Formula	Space group	Case	Functional	Result
NaScBi2O6	R3	+3% biaxial strain in the (0001) plane, other dimensions held	r²SCAN+D3(BJ)	lowest q = 0 optical phonon frequency ν_opt (minus sign if imaginary) 98.93 cm^-1
PbMgSSe	P4/mmm	-	r2SCAN	lowest q = 0 optical phonon frequency ν_opt (minus sign if imaginary) -138.1 cm^-1
double perovskite WCdBa₂O₆	Fm3̄m	-	r2SCAN	lowest q = 0 optical phonon frequency ν_opt (minus sign if imaginary) -73.28 cm^-1; average electronic part of the relative permittivity 4.435; long-wavelength index of refraction (isotropic average) 2.106; extraordinary minus ordinary refractive index 0.000
Al₇Ag₂	P3̄1m	-	PBEsol	lowest q = 0 optical phonon frequency ν_opt (minus sign if imaginary) 74.48 cm^-1; phonon-induced electrical resistivity parallel to the basal plane at 300 K 6.884 micro-ohm cm; c-axis ρe-ph at 300 K 7.963 micro-ohm cm; electron-phonon coupling parameter 0.440; 300 K electron mean free path 12.25 nm
ordered In₀.₅Ga₀.₂₅Al₀.₂₅As	P3m1	lattice parameters set to In₂GaAlP₄ values	PBEsol	lowest q = 0 optical phonon frequency ν_opt (minus sign if imaginary) 18.61 cm^-1
Hf2SiNi4Ge4	Immm	-	PBEsol	lowest q = 0 optical phonon frequency ν_opt (minus sign if imaginary) -90.67 cm^-1
ZnNa₂GeSeS₃	Cm	-	PBEsol	lowest q = 0 optical phonon frequency ν_opt (minus sign if imaginary) 71.98 cm^-1
Ga₄C₃	R3̄m	-0.8% (0001) biaxial strain	PBEsol	lowest q = 0 optical phonon frequency ν_opt (minus sign if imaginary) 95.98 cm^-1
Co₂MoHf₃Ge₃	Amm2	-	SevenNet-0 (machine-learned potential)	lowest q = 0 optical phonon frequency ν_opt (minus sign if imaginary) 70.45 cm^-1
AgAuS2	C2/m	+2% uniaxial strain along [100], other dimensions held	HSE06+D3(BJ)	lowest q = 0 optical phonon frequency ν_opt (minus sign if imaginary) 37.62 cm^-1
TaTi₂C₃	P3̄m1	-	PET-OMat-S (machine-learned potential)	lowest q = 0 optical phonon frequency ν_opt (minus sign if imaginary) 139.0 cm^-1
Ga₂MnCr₃	P4mm	-	r2SCAN	lowest q = 0 optical phonon frequency ν_opt (minus sign if imaginary) 137.5 cm^-1